With MACE-MPA-0 (machine-learned potential), we obtain for Na₃NO₃Se in R3c, #161 a unit cell volume (hexagonal axes, Z = 6) of 734.8 Å³.
With SevenNet-l3i5+D3(BJ) (machine-learned potential), we obtain for rhombohedral dibismuth triselenide a unit cell volume (hexagonal axes) of 423.9 Å³ and a number of atoms in the cell of 15.
With DFT-r2SCAN, we obtain for Hf₂Si₃ in P4̄m2, #115 a unit cell volume (5 atoms) of 88.20 Å³.
Calculations on Bi8Se3Te in P3m1 with r2SCAN+D3(BJ) yield a unit cell volume (12 atoms) of 381.4 Å³.
With Stillinger-Weber (force field), we obtain for ordered Cd₀.₅Hg₀.₅S₀.₂₅Se₀.₇₅ in P3m1, #156 a unit cell volume (8 atoms) of 217.0 Å³.
With DFT-r2SCAN, we obtain for Heusler Co₂ZrSn in Fm3̄m, #225 a unit cell volume of 245.4 Å³, a number of formula units Z of 4 and a volume per atom of 15.34 Å³.
Calculations on LiAgAlGaS₄ in I4̄, #82 with PET-OMAD-S+D3(BJ) (machine-learned potential) yield a unit cell volume of 311.8 Å³ and a number of atoms in the cell of 16.
Calculations on Pb₂TiTaO₆ in P4/mmm, #123 with MACE-MPA-0 (machine-learned potential) yield a unit cell volume (10 atoms) of 132.7 Å³.
Calculations on InGeTe₂ in R3̄m, #166 with r2SCAN+rVV10 yield a unit cell volume (hexagonal axes, 12 atoms) of 334.1 Å³.
Calculations on Ti₂NbPd in Cmmm, #65 with MACE-MPA-0 (machine-learned potential) yield a unit cell volume (Z = 2) of 133.6 Å³ and a volume per atom of 16.70 Å³.
With r2SCAN+SOC, we obtain for ordered Zr₀.₅Hf₀.₅Ga₂ in P6/mmm, #191 a unit cell volume of 104.6 Å³ and a number of atoms in the cell of 6.
With DFT-r2SCAN, we obtain for Pd4SnTe in Cmcm a unit cell volume of 429.1 Å³ and a number of formula units Z of 4.
Calculations on KAuC₂N₂ in R3̄m, #166 with PET-OMAD-S (machine-learned potential) yield a unit cell volume (hexagonal axes, 18 atoms) of 404.5 Å³.
With RPBE, we obtain for CuAu-ordered Ga2SbAs in P-4m2 a unit cell volume of 111.0 Å³ and a number of formula units Z of 1.
Calculations on Mg₂SnZnSe₄ in C2/m, #12 with DFT-r2SCAN yield a unit cell volume (16 atoms) of 349.6 Å³.
With DFT-PBEsol, we obtain for ordered LiMg₀.₅Zn₀.₅H₃ in R3, #146 a unit cell volume (hexagonal axes) of 261.5 Å³ and a number of atoms in the cell of 30.